Calculated properties

Compound  Space group  Functional  Remark  Result
Cu16Al16GeTe16S15  P1  B3LYP  -  cell volume (64 atoms) 1552 Å³; volume per atom 24.25 Å³
Ta2SbO7F  Cmmm  DFT (LDA)  -  cell volume (22 atoms) 260.8 Å³
PbRu2S6  P-31m  DFT-HSE06  -  cell volume 165.1 Å³; number of atoms in the cell 9; volume per atom 18.34 Å³
ScAlNb2Te6  P-3m1  r2SCAN+rVV10  -  cell volume (10 atoms) 258.0 Å³; volume per atom 25.80 Å³
PbZrO3 (PZO)  P4mm  DFT-PBE  -  cell volume (5 atoms) 74.37 Å³; volume per atom 14.87 Å³
Ba2SrCr2O8  P1  r2SCAN+U  -  cell volume (Z = 1) 196.3 Å³; volume per atom 15.10 Å³
ordered InSb0.5As0.5  I-42d  HSE06+D3  -  cell volume 483.2 Å³; number of atoms in the cell 16; volume per atom 30.20 Å³
UCu2P2  P-3m1  DFT-r2SCAN  -  cell volume 84.40 Å³; number of formula units Z 1; volume per atom 16.88 Å³
InNiSb  F-43m  DFT-PBEsol  -  cell volume 237.0 Å³; number of formula units Z 4
ScZr  Fd-3m  r2SCAN+rVV10  -  cell volume 753.3 Å³; number of formula units Z 16
TiNiAl5  Cm  r2SCAN+rVV10  -  cell volume 210.5 Å³; number of atoms in the cell 14
NS2  Im-3  BEEF-vdW  -  cell volume 953.8 Å³; number of formula units Z 12
Zr3TiSe8  Cmmm  PET-OMat-S (machine-learned potential)  -  cell volume 624.9 Å³; number of atoms in the cell 24
HfNb2VN4  P3m1  DFT-PBEsol  -  cell volume (8 atoms) 81.39 Å³
InGeGaTe3  Fmm2  DFT-PBEsol  doubtful: the k-mesh, or the interpolation on it, may be too coarse  cell volume (Z = 4) 638.9 Å³
Ti4C2SbSe  P-6m2  DFT-r2SCAN  -  cell volume 113.4 Å³; number of atoms in the cell 8; volume per atom 14.18 Å³